DFT results

C₄H₁₂AlF₅N₁₀ in No. 43 by HSE -> calculated lowest direct bandgap 5.86 eV, calculated band gap including spin-orbit coupling 5.72 eV
Hg₂Cd₂SeTe₃ in No. 42 by PET-OMAD-S (machine-learned potential) -> wavenumber of the lowest-lying optical phonon at the Brillouin zone centre (negative if imaginary) 19.03 1/cm, average lattice thermal conductivity at 300 K 0.955 W/mK, κl,avg (300 K, no isotope scattering) 0.957 W/mK
AuIn₂Te in No. 31 by r2SCAN+rVV10 -> imaginary dielectric function ε2 (interband only) at 3 eV 13, imaginary dielectric function ε2 (interband only) at 5 eV 5.3
Cs2ZnSnTe4 in Cc by r2SCAN+rVV10 -> K0 19 GPa
Ba2SrO3 in Fddd, holes by HSE06+SOC -> 300 K Seebeck coefficient when doped to 1e+18 carriers per cubic centimeter 725 uV/K, 300 K Seebeck coefficient when doped to 1e+19 carriers per cubic centimeter 526 uV/K, 300 K Seebeck coefficient when doped to 1e+20 carriers per cubic centimeter 328 uV/K, 300 K Seebeck coefficient when doped to 1e+21 carriers per cubic centimeter 131 uV/K
K₂AuBi in No. 63 by r²SCAN -> E_form -0.53 eV/atom
Mo2Sb3 in R-3c by PET-OMat-S (machine-learned potential) -> atomic volume 23.0 Å³/atom
Sr₃Co₂Ga₃ in No. 12 by r²SCAN -> worst-axis resistivity scaling figure of merit ρ0 × λ 37.5 ×10⁻¹⁶ Ω m²
Ni₁₃Al₂Te₅ in No. 87 by r²SCAN (remark: the magnetic order is undecided) -> maximum local magnetic moment 1.12 μB, Js 0.00 T, absolute value of the spin polarization at EF 0.00 %, energy of the lowest non-ferromagnetic order relative to the ferromagnetic state -3 meV per magnetic atom
BiNiTaO₆ in No. 102, 600 K by r2SCAN+U -> cubic anharmonic force as a percentage of the harmonic force at classical thermal displacements 21, four-phonon percentage of the total scattering rate of heat-carrying phonons 10, percentage contribution of tunneling to thermal conductivity 15
CoNi₁₅Ge₄ in No. 123 by r²SCAN -> mean Bader charge on cobalt atoms 0.27 e, mean Bader charge on nickel atoms -0.07 e, mean Bader charge on germanium atoms 0.21 e
ZrCo₄Ag in No. 216 by r²SCAN -> ρ_calc 8.95 g/cc
ZnFeSnO₄ in No. 91, 119Sn Mössbauer effect by r²SCAN -> Sn Mössbauer isomer shift with respect to CaSnO₃ or SnO₂ 0.30 mm/s, quadrupole splitting ΔEQ of Sn -0.24 mm/s, EFG Vzz (Sn) 2.74 ×10²¹ V/m², EFG asymmetry parameter η at the Sn site 0.54
PrTiN₂ in No. 166 by r²SCAN -> modulus of rigidity 119 GPa, Young's modulus E 297 GPa
Mg₂InSbO₆ in No. 146 by r²SCAN -> vibrational contribution to the free energy at 50 K 71 meV per atom, vibrational contribution to the free energy at 100 K 70 meV per atom, vibrational contribution to the free energy at 200 K 64 meV per atom, vibrational contribution to the free energy at 298 K 50 meV per atom, vibrational contribution to the free energy at 600 K -26 meV per atom, vibrational contribution to the free energy at 1000 K -182 meV per atom
Zr₃AgZn₂ in No. 123, ε_biax = +1.6% in the (001) plane by PET-MAD-S 1.6 (machine-learned potential) -> wavenumber of the lowest-lying optical phonon at the Brillouin zone centre (negative if imaginary) 81.74 1/cm